{"compound": "BiSc3B4O12", "space_group": "No. 146", "method": "G₀W₀@r2SCAN (with r2SCAN's spin-orbit coupling added)", "theoretical G0W0+SOC direct band gap [eV]": 5.44, "theoretical G₀W₀+SOC gap difference Eg(direct) − Eg(fundamental) [eV]": 0.06}
{"compound": "AuFeY2", "space_group": "No. 123", "method": "DFT (r2SCAN)", "CIELAB lightness L*": 72, "a* value": 2, "yellowness (b*)": 7, "C*ab": 7}